Computed values

r2SCAN predicts that Ba<sub>2</sub>Ru<sub>2</sub>As<sub>2</sub>N (C2/m, monoclinic) has an energy above hull (E<sub>hull</sub>) of 18 meV/atom, an E<sub>coh</sub> of 4.69 eV/atom, a Fermi-level density of states of 0.46 per eV per atom, an unrenormalized Sommerfeld coefficient γ<sub>0</sub> of 7.56 mJ/(mol K²) and a ρ of 6.95 g/cm^3.
r2SCAN predicts that Y<sub>2</sub>AgIn (P4/mmm, tetragonal) has an energy above hull (E<sub>hull</sub>) of 12 meV/atom, an E<sub>coh</sub> of 3.86 eV/atom, a Fermi-level density of states of 0.63 per eV per atom, an unrenormalized Sommerfeld coefficient γ<sub>0</sub> of 5.92 mJ/(mol K²) and a ρ of 6.58 g/cm^3.
r2SCAN predicts that SrAu3Ge2 (C2/m) has an energy above hull (E<sub>hull</sub>) of 63 meV/atom, an E<sub>coh</sub> of 3.70 eV/atom, a Fermi-level density of states of 0.37 per eV per atom, an unrenormalized Sommerfeld coefficient γ<sub>0</sub> of 5.22 mJ/(mol K²), a ρ of 10.67 g/cm^3 and a SOC-corrected formation energy of -0.402 eV/atom.
r2SCAN+rVV10 gives FrV<sub>5</sub>Te<sub>8</sub> (C2/m, monoclinic) an energy above hull (E<sub>hull</sub>) of 0.0 meV/atom, a Fermi-level density of states of 0.43 per eV per atom, an unrenormalized Sommerfeld coefficient γ<sub>0</sub> of 14.1 mJ/(mol K²), a ρ of 6.52 g/cm^3 and a SOC-corrected formation energy of -0.653 eV/atom.
r2SCAN predicts that Y<sub>5</sub>AuAl<sub>4</sub> (P4/mmm, tetragonal) has an energy above hull (E<sub>hull</sub>) of 53 meV/atom, an E<sub>coh</sub> of 4.36 eV/atom, a Fermi-level density of states of 0.49 per eV per atom, an unrenormalized Sommerfeld coefficient γ<sub>0</sub> of 11.5 mJ/(mol K²), a ρ of 5.32 g/cm^3 and a SOC-corrected formation energy of -0.531 eV/atom.
r2SCAN gives Hf<sub>3</sub>Ru<sub>3</sub>SiP<sub>2</sub> (P-62m, hexagonal) an energy above hull (E<sub>hull</sub>) of 0.0 meV/atom, an E<sub>coh</sub> of 6.63 eV/atom, a Fermi-level density of states of 0.45 per eV per atom, an unrenormalized Sommerfeld coefficient γ<sub>0</sub> of 9.45 mJ/(mol K²), a ρ of 11.37 g/cm^3 and a SOC-corrected formation energy of -1.142 eV/atom.
r2SCAN predicts that Rh<sub>2</sub>B (Pnma, orthorhombic) has an energy above hull (E<sub>hull</sub>) of 83 meV/atom, an E<sub>coh</sub> of 5.92 eV/atom, a Fermi-level density of states of 0.77 per eV per atom, an unrenormalized Sommerfeld coefficient γ<sub>0</sub> of 5.43 mJ/(mol K²) and a ρ of 10.45 g/cm^3.
r2SCAN predicts that Th<sub>2</sub>Pt<sub>3</sub>CuAl<sub>4</sub> (P-4m2, tetragonal) has an energy above hull (E<sub>hull</sub>) of 10 meV/atom, an E<sub>coh</sub> of 5.74 eV/atom, a Fermi-level density of states of 0.59 per eV per atom, an unrenormalized Sommerfeld coefficient γ<sub>0</sub> of 14.0 mJ/(mol K²), a ρ of 10.77 g/cm^3 and a SOC-corrected formation energy of -1.027 eV/atom.